1. tetragonal cobalt monoselenide: r2SCAN+rVV10 spectral reflectance R(λ) at 450 nm 38 %, spectral reflectance R(λ) at 550 nm 37 %, spectral reflectance R(λ) at 633 nm 40 %, spectral reflectance R(λ) at 650 nm 42 %
2. La2O2(O2) (C2/m): r2SCAN energy above the convex hull 0.0 meV per atom, cohesive energy 6.35 eV per atom, crystal density 6.10 g/cm^3
3. tetragonal Ga2S3 (digallium trisulfide) (I41md), calculated at 600 K: r2SCAN+rVV10 median free path ℓ of the phonons that carry heat 45 nm, v_median of heat-carrying phonons 2.4 km/s, τ_median of heat-conducting phonons 19 ps
4. monoclinic Br4CdGaI (C2/m): r2SCAN+rVV10 V_zz(Cd) -2.71 ×10²¹ V/m², Cd-site field-gradient asymmetry parameter 0.86, V_zz(Ga) -8.15 ×10²¹ V/m², Ga-site field-gradient asymmetry parameter 0.70, size of the Ga NMR quadrupolar coupling C_Q 33.7 MHz, Ga NQR frequency ν_NQR (highest line) 18.2 MHz
5. AmAs (Fm-3m): rVV10 mean atomic volume 26.7 Å³/atom
6. tetragonal Ba2Pd4ScSn3 (P-4m2): r2SCAN bulk resistivity times mean free path along the axis where the product is largest 70.5 ×10⁻¹⁶ Ω m²
7. orthorhombic CaInPtSn (Cmc21): r2SCAN spectral reflectance R(λ) at 450 nm 55 %, spectral reflectance R(λ) at 550 nm 49 %, spectral reflectance R(λ) at 633 nm 50 %, spectral reflectance R(λ) at 650 nm 50 %
8. orthorhombic Ca2SnO4 (dicalcium stannate) (Imma), missing Ca atom, Wyckoff 4e, x = 0, y = 0.25, z = 0.61: r2SCAN with HSE06 band edges number of unpaired electrons per defect of charge +4 0.00, number of unpaired electrons per defect of charge +2 0.00, number of unpaired electrons per defect of charge +1 1, number of unpaired electrons per defect of charge 0 0.00, number of unpaired electrons per defect of charge -1 1, number of unpaired electrons per defect of charge -2 0.00
9. orthorhombic N2O3Zr3 (Cmcm), Cl on the O site, 8f site at (0, 0.04, 0.12): r2SCAN with HSE06 band edges ZPL for capture of a valence-band hole (initial charge state 0) 3.43 eV, Franck–Condon shift for hole capture at charge 0 0.92 eV, mean energy of the phonons coupled to hole capture by a centre of charge 0 49 meV, lower limit of the Huang-Rhys parameter for hole capture at q = 0 18.7, classical hole capture barrier (q = 0) 1.70 eV, emission peak energy for radiative hole capture in charge state 0 2.51 eV
10. TlThCl5 (Immm): r2SCAN+rVV10 energy above the convex hull 151 meV per atom, cohesive energy 4.26 eV per atom, crystal density 3.64 g/cm^3, spin-orbit-corrected formation energy per atom -2.048 eV per atom
11. orthorhombic Ag3Al10Cu2Pt (Amm2): TM (remark: doubtful: it includes the strain energy of another functional's geometry) E_f -0.10 eV per atom
12. Ba3BiO (Pm-3m): r2SCAN+rVV10 color coordinate L* 57, colour parameter a* -7, b* value -13, chroma C* 15
13. P6/mmm Li3N(10-10) on F-43m AlSb(110): r2SCAN+rVV10 with HSE06 band edges valence band offset ΔE_v (positive if lower in the substrate) 0.46 eV, conduction band offset ΔE_c (positive if lower in the substrate) 0.92 eV
14. V2IrC (R3m): r2SCAN elastic tensor component C11 510 GPa, elastic tensor component C12 166 GPa, elastic tensor component C13 177 GPa, elastic tensor component C33 568 GPa, elastic tensor component C44 131 GPa, elastic tensor component C14 -5.6 GPa
15. Cd2SiO5 (Imm2): r2SCAN maximum directional lattice thermal conductivity at 300 K from the Boltzmann transport equation with r2SCAN 1.46 W m⁻¹ K⁻¹
16. tetragonal CaGeO3 (calcium metagermanate) (I41/a): r2SCAN energy above the convex hull 0.0 meV per atom, cohesive energy 5.43 eV per atom, crystal density 4.41 g/cm^3 [measured: density = 4.44 g/cm³ (garnet)]
17. cubic ordered ZnSe0.25S0.75 (P-43m), S antisite on the Zn site: HSE06 (-1/-2) double acceptor level above the valence band 1.90 eV, (-1/-2) double acceptor level below the conduction band 1.16 eV
18. trigonal CrK2O2 (P-3m1): r2SCAN D(E) averaged from about 0.2 eV below to about 0.2 eV above E_F 0.155 states/eV per atom, spin polarization P close to the Fermi level 0.87 %, maximum local spin moment 2.679 μB
19. triclinic C10H16Br2N2Ni (P-1): r2SCAN+rVV10 energy above the convex hull 133 meV per atom, cohesive energy 4.44 eV per atom, crystal density 2.03 g/cm^3
20. hexagonal AsNiY (P-6m2): r2SCAN V_zz(Y) 0.42 ×10²¹ V/m², Y-site field-gradient asymmetry parameter 0.00, V_zz(Ni) 3.94 ×10²¹ V/m², Ni-site field-gradient asymmetry parameter 0.00, size of the Ni NMR quadrupolar coupling C_Q 15.4 MHz, Ni NQR frequency ν_NQR (highest line) 7.71 MHz
21. monoclinic hafnium(IV) oxide (P21/c), N on the O site neighboring Al on the Hf site: PBE0 binding energy E_b (isolated defects minus complex) for (Al(Hf)-N(O))^+3 from Al(Hf)^-1 + N(O)^+4 3.18 eV, binding energy E_b (isolated defects minus complex) for (Al(Hf)-N(O))^-2 from Al(Hf)^-1 + N(O)^-1 -0.32 eV
22. tetragonal IrMgSrZn2 (P4/mmm): r2SCAN Ir–Zn nearest-neighbor distance 2.43 Å, Mg–Ir nearest-neighbor distance 2.44 Å, Sr–Mg nearest-neighbor distance 3.44 Å
23. CaAc2ZrO6 (P21/c): HSE06 calculated E_g 6.07 eV
24. CuPt-ordered GaAs0.5P0.5, C on the As site, Δμ at the growth limit of lowest defect ΔH_f: r2SCAN with HSE06 band edges energy of formation for net charge 0 with the electron chemical potential at the VBM 2.03 eV, energy of formation for net charge -1 with the electron chemical potential at the VBM 2.07 eV
25. orthorhombic Ir4VW3 (Imm2): r2SCAN (remark: doubtful: the cell and its end members may not have kept one structure) formation energy referenced to the Cmmm phases of VIr and WIr 16.98 meV per atom
26. ZnInHfN3 (R3m): r2SCAN mean atomic volume 12.3 Å³/atom
27. Ag3Cu (I4/mmm): PET-MAD-S 1.6 (machine-learned potential) mean atomic volume 16.0 Å³/atom
28. rhombohedral Co3Gd2Zn14 (R-3m): r2SCAN net spin moment 0.00 μB/atom
29. C12H10B2N2O2 (P21/c): r2SCAN+rVV10 mean Bader effective charge Q_B of C 0.13 e, mean Bader effective charge Q_B of H 0.14 e, mean Bader effective charge Q_B of B 1.48 e, mean Bader effective charge Q_B of O -1.37 e, mean Bader effective charge Q_B of N -1.59 e
30. tetragonal BC3Sc3 (P4/mmm): HSE06 calculated E_g 0.00 eV
31. NdBi2O4Cl (P4/mmm), at 600 K: r2SCAN ω at 50% κ_ph accumulation 62 cm-1, ω at 90% κ_ph accumulation 324 cm-1
32. hexagonal CaNiSi2 (P63/mmc): r2SCAN volume-normalised absorption cross-section of a small spherical particle in water over 400–700 nm 17 μm²/μm³, volume-normalised absorption cross-section of a small spherical particle in water over 700–1350 nm 12 μm²/μm³